Formula & Space group & experiment & Method & Result \\
\hline
orthorhombic SrIrAl$_2$ & Cmcm & - & r2SCAN & elastic shear modulus 39.0 GPa; E 97.7 GPa; Poisson coefficient 0.25; ρ 6.24 g/cm³; B 63.0 GPa; universal elastic anisotropy (A$_U$) 1.1 \\
Cr3Si-type V$_3$As & - & - & r2SCAN & elastic shear modulus 117 GPa; E 297 GPa; Poisson coefficient 0.26; ρ 7.27 g/cm³; B 208 GPa; universal elastic anisotropy (A$_U$) 0.16 \\
orthorhombic Li$_3$AsO$_4$ & Pmn2$_1$ & - & r2SCAN & elastic shear modulus 41 GPa; E 103 GPa \\
monoclinic C$_6$H$_{21}$BN$_3$P & Cc & - & r2SCAN+rVV10 & elastic shear modulus 4.9 GPa; E 12.7 GPa; Poisson coefficient 0.29; ρ 1.14 g/cm³; B 10.1 GPa; universal elastic anisotropy (A$_U$) 1.3 \\
tetragonal LaRuRhSi$_2$ & I$\bar{4}$m2 & - & r2SCAN & elastic shear modulus 88.2 GPa; E 216 GPa; Poisson coefficient 0.23; ρ 7.47 g/cm³; B 125 GPa; universal elastic anisotropy (A$_U$) 0.49 \\
Heusler Fe$_2$TiSn & Fm$\bar{3}$m & - & r2SCAN+rVV10 & elastic shear modulus 78 GPa; E 196 GPa \\
rhombohedral ordered Zr$_{0.75}$Ti$_{0.25}$Al$_2$ & R3m & - & r2SCAN & elastic shear modulus 104 GPa; E 242 GPa; Poisson coefficient 0.17; ρ 4.33 g/cm³; B 121 GPa; universal elastic anisotropy (A$_U$) 0.01 \\
orthorhombic BaSi & Cmcm & density 4.433 g/cm³ (X-ray) & r2SCAN & elastic shear modulus 21.2 GPa; E 52.9 GPa; Poisson coefficient 0.25; ρ 4.34 g/cm³; B 34.6 GPa; universal elastic anisotropy (A$_U$) 1.6 \\
Ti4AuGeC2 & P-6m2 & - & r2SCAN & elastic shear modulus 86.8 GPa; E 222 GPa; Poisson coefficient 0.28; ρ 7.42 g/cm³; B 169 GPa; universal elastic anisotropy (A$_U$) 0.12 \\
tetragonal Ta$_5$VMo$_4$ & P4/mmm & - & r2SCAN & elastic shear modulus 71.0 GPa; E 191 GPa; Poisson coefficient 0.35; ρ 13.4 g/cm³; B 210 GPa; universal elastic anisotropy (A$_U$) 0.43 \\
rhombohedral ordered Mg$_{0.5}$Hg$_{0.5}$Se$_{0.5}$S$_{0.5}$ & R3m & - & r2SCAN+rVV10 & elastic shear modulus 15 GPa; E 42 GPa \\
orthorhombic TaGe & Immm & - & r2SCAN & elastic shear modulus 84.1 GPa; E 217 GPa; Poisson coefficient 0.29; ρ 12.1 g/cm³; B 163 GPa; universal elastic anisotropy (A$_U$) 0.53 \\
Sr3Pd4Zn2 & C2/m & - & r2SCAN & elastic shear modulus 24.3 GPa; E 64.4 GPa; Poisson coefficient 0.32; ρ 6.57 g/cm³; B 59.6 GPa; universal elastic anisotropy (A$_U$) 0.53 \\
rhombohedral TiMo$_4$Mn$_3$ & R$\bar{3}$m & - & r2SCAN & elastic shear modulus 69 GPa; E 179 GPa \\
hexagonal Zr$_3$Ni$_2$PdZn$_3$ & P$\bar{6}$2m & - & r2SCAN & elastic shear modulus 50.3 GPa; E 135 GPa; Poisson coefficient 0.34; ρ 7.99 g/cm³; B 142 GPa; universal elastic anisotropy (A$_U$) 0.62 \\
orthorhombic Sc$_3$Te$_4$ & Pbam & - & r2SCAN+rVV10 & elastic shear modulus 33.8 GPa; E 81.7 GPa; Poisson coefficient 0.21; ρ 5.38 g/cm³; B 46.9 GPa; universal elastic anisotropy (A$_U$) 0.18 \\
Nb2RhPt6 & C2/m & - & r2SCAN & elastic shear modulus 107 GPa; E 282 GPa; Poisson coefficient 0.32; ρ 17.4 g/cm³; B 261 GPa; universal elastic anisotropy (A$_U$) 0.38 \\
triclinic C$_9$H$_7$NaO$_7$ & P$\bar{1}$ & - & r2SCAN+rVV10 & elastic shear modulus 11.5 GPa; E 30.1 GPa; Poisson coefficient 0.31; ρ 1.81 g/cm³; B 20.9 GPa; universal elastic anisotropy (A$_U$) 5.3 \\
trigonal CaYRh$_2$As$_2$ & P$\bar{3}$m1 & - & r2SCAN & elastic shear modulus 30.3 GPa; E 82.4 GPa; Poisson coefficient 0.36; ρ 6.57 g/cm³; B 87.0 GPa; universal elastic anisotropy (A$_U$) 0.81 \\
tetragonal Cd$_5$In$_2$Te$_8$ & I$\bar{4}$m2 & - & r2SCAN & elastic shear modulus 14 GPa; E 37 GPa \\
La2TiVO6 & P21/c & - & r2SCAN+U & elastic shear modulus 82.5 GPa; E 212 GPa; Poisson coefficient 0.29; ρ 6.32 g/cm³; B 164 GPa; universal elastic anisotropy (A$_U$) 0.19 \\
hexagonal NaNbO$_2$ & P6$_3$/mmc & - & r2SCAN & elastic shear modulus 112 GPa; E 273 GPa; Poisson coefficient 0.22; ρ 5.64 g/cm³; B 158 GPa; universal elastic anisotropy (A$_U$) 0.40 \\
orthorhombic Y$_3$SnTe$_2$ & Immm & - & r2SCAN+rVV10 & elastic shear modulus 38.1 GPa; E 95.0 GPa; Poisson coefficient 0.25; ρ 6.02 g/cm³; B 62.8 GPa; universal elastic anisotropy (A$_U$) 1.4 \\
monoclinic CuTaO$_3$ & C2/m & - & r2SCAN+U & elastic shear modulus 31 GPa; E 80 GPa \\
hexagonal Dy$_3$WO$_6$(BO$_3$) & P6$_3$ & - & r2SCAN & elastic shear modulus 68.0 GPa; E 175 GPa; Poisson coefficient 0.29; ρ 8.33 g/cm³; B 138 GPa; universal elastic anisotropy (A$_U$) 0.06 \\
triclinic C$_{24}$H$_{16}$Cl$_2$CuN$_2$O$_4$ & P$\bar{1}$ & - & r2SCAN+rVV10 & elastic shear modulus 7.5 GPa; E 19.7 GPa; Poisson coefficient 0.32; ρ 1.70 g/cm³; B 12.4 GPa; universal elastic anisotropy (A$_U$) 22 \\
trigonal Co$_3$Pt$_2$O$_7$ & P$\bar{3}$c1 & - & r2SCAN & elastic shear modulus 106 GPa; E 274 GPa \\
monoclinic La$_4$Pd$_2$N & C2/m & - & r2SCAN & elastic shear modulus 22.1 GPa; E 59.4 GPa; Poisson coefficient 0.34; ρ 7.35 g/cm³; B 62.1 GPa; universal elastic anisotropy (A$_U$) 0.26 \\
SbSiTe3 & R-3 & - & r2SCAN+D4 & elastic shear modulus 13 GPa; E 33 GPa \\
monoclinic TlNbO$_2$F$_2$ & Cm & - & r2SCAN+rVV10 & elastic shear modulus 22.7 GPa; E 57.7 GPa \\
tetragonal YIrP & I4$_1$md & - & r2SCAN & elastic shear modulus 50.6 GPa; E 137 GPa; Poisson coefficient 0.35; ρ 9.26 g/cm³; B 153 GPa; universal elastic anisotropy (A$_U$) 0.20 \\
MnCoSb & Fm-3m & - & r2SCAN & elastic shear modulus 69.0 GPa; E 168 GPa; Poisson coefficient 0.22; ρ 7.87 g/cm³; B 101 GPa; universal elastic anisotropy (A$_U$) 0.00 \\